Simulation summary

We ran r2SCAN on an Al<sub>2</sub>Th(111) slab [Fd-3m, no. 227] and found that its surface energy is 1.2 J/m2. When a CsGe<sub>2</sub>Br<sub>5</sub>(100) slab [P1, no. 1] is calculated with r2SCAN (remark: may be polar), the surface energy is 0.1 J/m2. We ran r2SCAN on a X2 phase Y<sub>2</sub>SiO<sub>5</sub>(10-1) slab and found that its surface energy is 1.1 J/m2. We ran r2SCAN on an ordered Ga<sub>0.5</sub>Al<sub>1.5</sub>O<sub>3</sub>(10-14) slab [R-3, no. 148] (outermost layer 4 O, subsurface GaAl<sub>3</sub>) and found that its surface energy is 1.8 J/m2. When a PaCl<sub>5</sub>(010) slab [C2/c, no. 15] (outermost layer Cl, subsurface 2 Cl) is calculated with r²SCAN+rVV10, the surface energy is 0.1 J/m2. We ran r2SCAN on the (021) surface of Sr3Pt2Ga [Cmcm] and found that its surface energy is 0.6 J/m2. When a SnFeF<sub>4</sub>(100) slab [P-1, no. 2] (outermost layer half a plane of Fe, subsurface F) is calculated with r²SCAN+U, the surface energy is 0.4 J/m2. We ran r2SCAN on the (0001) surface of Ga2V3S6 [P-3m1] and found that its surface energy is 0.0 J/m2. When a Sb<sub>2</sub>AsSe<sub>2</sub>(20-1) slab [C2/m, no. 12] is calculated with r2SCAN, the surface energy is 0.1 J/m2. We ran HSEsol on a Mo<sub>11</sub>V(001) slab [Immm, no. 71] (19.8 Å film) (remark: doubtful: it includes the strain energy of another functional's geometry) and found that its surface energy is 3.4 J/m2. We ran r²SCAN+rVV10 on a Sn<sub>2</sub>CdMgP<sub>4</sub>(001) slab [I-4, no. 82] and found that its surface energy is 0.9 J/m2. We ran PBEsol on the (110) surface of Rh2CoSe6 [C2/m] (7.2 Å film) and found that its surface energy is 1.2 J/m2. When the (114) surface of chalcopyrite BeSnAs2 [I-42d] is calculated with r²SCAN+rVV10, the surface energy is 1.1 J/m2. We ran r2SCAN on the (103) surface of ThCr2Si2-type BaPd2As2 [I4/mmm] and found that its surface energy is 0.5 J/m2. We ran r²SCAN+rVV10 on a HfCs<sub>2</sub>O<sub>3</sub>(101) slab [Pnma, no. 62] and found that its surface energy is 0.4 J/m2. We ran r²SCAN+rVV10 on the (010) surface of Ag2CdSnSeS3 [Cm] (remark: perhaps lowered by a distortion) and found that its surface energy is 0.6 J/m2. When a monoclinic Dy<sub>2</sub>O<sub>3</sub>(010) slab [C2/m, no. 12] (outermost layer Dy<sub>2</sub>O<sub>3</sub>, subsurface Dy<sub>2</sub>O<sub>3</sub>) is calculated with r2SCAN, the surface energy is 1.7 J/m2. When a Sn<sub>2</sub>Pb<sub>2</sub>Rb(101) slab [I4/mmm, no. 139] is calculated with r²SCAN+rVV10, the surface energy is 0.4 J/m2. When a Mg<sub>16</sub>Sr<sub>3</sub>(10-12) slab [P6<sub>3</sub>/mmc, no. 194] is calculated with r2SCAN, the surface energy is 0.7 J/m2. We ran r2SCAN on a WSrBa<sub>2</sub>O<sub>6</sub>(10-11) slab [R-3, no. 148] and found that its surface energy is 1.1 J/m2. When a Sn<sub>2</sub>Cd<sub>2</sub>Sb<sub>3</sub>As(31-1) slab [C2, no. 5] is calculated with r2SCAN, the surface energy is 0.4 J/m2. When the (10-1) surface of Cr2VBO6 [P21/c] is calculated with r2SCAN, the surface energy is 1.7 J/m2. When an Al<sub>2</sub>GaScO<sub>6</sub>(20-1) slab [Cm, no. 8] is calculated with r2SCAN, the surface energy is 1.1 J/m2. We ran r²SCAN+SOC on an Al<sub>3</sub>PdRh<sub>2</sub>Zr<sub>3</sub>(10-10) slab [P-62m, no. 189] (6.2 Å film) (remark: doubtful: it includes the strain energy of another functional's geometry) and found that its surface energy is 2.2 J/m2.